Computed values

According to r2SCAN, Ca2Rh2CuSi3 (Amm2) has a formation energy of -0.8 eV/atom.

At the r2SCAN+rVV10 with HSE06 band edges level, R3m MoS2(0001) on F-43m AlP(110) shows a valence offset (film less substrate) of 0.609 eV and a conduction offset (film less substrate) of -0.245 eV.

At the r2SCAN+D3(BJ) level, an atomically thin sheet of ordered Hf₀.₈Zr₀.₂Se₂ (#12) (1 layer) shows a cleavage energy of 0.3 J/m2.

According to PET-OMat-S (machine-learned potential), ZrPdP (#189) has a lowest optical phonon at the zone centre (negative if imaginary) of 101.6 cm⁻¹.

According to PBEsol, germanium at the chromium position (Ge_Cr) (12-fold site) in Cr₂₃C₆ (#225) (1 in 23) has a density of states within about 0.4 eV of the Fermi level of 0.810 states/eV per atom.

According to r2SCAN, Nd₇ThB₄₈ (#123) has a shear modulus of 122 GPa and a Young's modulus of 299 GPa.

At the r2SCAN+rVV10 level, Nb(110) on a LaScO₃(100) (orthorhombic perovskite type) substrate (remark: this method failed a lab check: a work of adhesion's change between two substrates) shows a work of separation of 2.04 J/m², a work of adhesion (at most twice the metal's surface energy) of 2.04 J/m² and a contact angle of 100 degrees.

At the HSE12 level, CdPb₃S₄ (#160) (at 0.5 GPa) shows a calculated band gap of 1.7 eV.

According to r2SCAN+rVV10, Ba₈PdGa₂ (#12) has a plasma frequency of 1.38 eV, a rms Fermi velocity of 2.43 ×10⁵ m/s, a resistivity times mean free path of 69.5 ×10⁻¹⁶ Ω m², a lowest plasma frequency of 0.82 eV, a highest plasma frequency of 1.95 eV and a resistivity times mean free path along best axis of 39.8 ×10⁻¹⁶ Ω m².

At the HSE06 level, a PtCu₂Al₂(112̄0) slab (#156) (4.1 Å film) (remark: doubtful) shows a density of states within about 0.2 eV of the Fermi level of 0.480 states/eV per atom.

At the r2SCAN+U level, MgV₄O₁₀ (#38) (at 300 K) shows a lattice thermal conductivity of 2.9 W/(m K), an isotopically pure lattice thermal conductivity of 2.9 W/(m K), a lattice thermal conductivity in 100 nm grains of 2.4 W/(m K), a lattice thermal diffusivity of 1.3 mm²/s, an isochoric heat capacity of 2.21 MJ/(m³ K) and a heat capacity weighted anharmonic linewidth percent of frequency of 4.0.

According to r2SCAN, PdAuF₅ (#2) (at 300 K) has a frequency below which heat is carried in 100 nm grains (50%) of 51 cm-1 and a frequency below which heat is carried in 100 nm grains (90%) of 202 cm-1.

According to r2SCAN+rVV10, a La(0001) (P6₃/mmc)/YTaO₄(001) (P2/c) junction has a shortest distance across of 2.32 Å and an interface dipole of -0.25 eV.

According to r2SCAN+rVV10, amorphous 39.9Ta₂O₅·50.3HfO₂·9.8SiO₂ (remark: a learned potential made the glass) has a mean Born charge (Hf) of 5.15 e, a mean Born charge (O) of -2.43 e, a mean Born charge (Si) of 3.74 e and a mean Born charge (Ta) of 5.98 e.

At the HSE06+SOC level, CB electrons in AgAlSiTe₄ (#82) shows a Seebeck coefficient at 300 K (doping 1e+18 per cm³) of -396 μV/K, a Seebeck coefficient at 300 K (doping 1e+19 per cm³) of -206 μV/K and a Seebeck coefficient at 300 K (doping 1e+20 per cm³) of -67 μV/K.

At the HSE06+SOC level, holes in Ag2Ga2Se3S (C2) shows a highest power factor over relaxation time (with a coefficient of at least 100 microvolt per K, 300 K) of 6.9 ×10¹⁰ W/(m K² s).

At the r2SCAN level, Cs3PuO4(OH)2·H2O (P21/c) shows an elastic constant (C11) of 33.7 GPa, an elastic constant (C12) of 14.6 GPa, an elastic constant (C13) of 20.8 GPa, an elastic constant (C22) of 41.3 GPa, an elastic constant (C23) of 21.4 GPa and an elastic constant (C33) of 46.0 GPa.

According to r2SCAN, RbPu₂O₇ (#74) has a magnetisation of 0.21 T.

According to HSE06, the (210) surface of Mg3NF3 (Pm-3m) (ending in MgF2 over Mg2NF, from the bulk band edges) has a surface electron affinity of 1.2 eV.

At the r2SCAN level, a La₈OsV₇O₃₂(100) slab (#1) shows a surface energy of 0.6 J/m2.

According to r2SCAN+U, MnScTiO₅ (#62) has a formation energy of -3.1 eV/atom.

According to r2SCAN+rVV10, PbC₂O₄ (lead(II) oxalate) (#2) has an electron mass (at 19° from [1−1−1]) of 1.5 m_e, an electron mass (at 19° from [01−1]) of 2.6 m_e and an electron mass (at 7° from a) of 3.0 m_e.

At the r2SCAN+rVV10 level, C₁₀H₆CaN₄O₄ (#141) shows a calculated band gap of 3.4 eV.

At the r2SCAN+rVV10 with HSE06 band edges level, Sn on In's site in ZnIn2Te3Se (P1) (site 1a at 0.24 0.76 0.48) shows a unpaired electrons (charge +1) of 0.00, a unpaired electrons (charge 0) of 1 and a unpaired electrons (charge -1) of 0.00.

According to LDA, Sc6Ga2N (Fm-3m) (+1% biaxial strain in the (001) plane, other dimensions held) has a density of states within about 0.2 eV of the Fermi level of 0.868 states/eV per atom.

At the the bands' velocities (r2SCAN, with PBEsol's spin-orbit correction) level, Co₃SnGe₂ (#189) shows a plasma energy in r2SCAN, with any correction for spin-orbit coupling of 4.48 eV.

According to HSE06, KMnCrSe₃ (#11) has a calculated least direct gap of 1.89 eV.

According to r2SCAN, Ba₂GdO₄ (#139) has a unscreened plasma energy of free electrons of 2.27 eV, a least unscreened plasma energy over polarisations of 1.14 eV, a lowest plasmon of 1.46 eV, a width of clear window above plasmon of 0.16 eV, a plasmonic quality −ε1/ε2 at 633 nm of 1.6 and a sunlight absorbed by an opaque piece of 68 %.

At the PET-MAD-S 1.6+D3(BJ) (machine-learned potential) level, NaHgBiS₄ (#82) shows a lowest optical phonon at the zone centre (negative if imaginary) of 32.63 cm⁻¹.

At the r2SCAN+rVV10 with HSE06 band edges level, a chlorine-site vacancy (V_Cl) in Cs₂GeCl₆ (caesium hexachlorogermanate) (#225) (in the growth that favours it most) shows a formation energy with Fermi level at valence band top (charge +1) of -1.78 eV, a formation energy with Fermi level at valence band top (charge 0) of 0.75 eV and a formation energy with Fermi level at valence band top (charge -1) of 3.83 eV.

At the r2SCAN level, the (001) surface of Tl2Ge2O5 (C2) shows a surface energy of 0.1 J/m2.

At the r2SCAN level, YZrAs₂ (#123) shows a plasma frequency of 4.78 eV, a rms Fermi velocity of 7.28 ×10⁵ m/s, a resistivity times mean free path of 16.0 ×10⁻¹⁶ Ω m², a lowest plasma frequency of 4.62 eV, a highest plasma frequency of 5.09 eV and a resistivity times mean free path along best axis of 14.5 ×10⁻¹⁶ Ω m².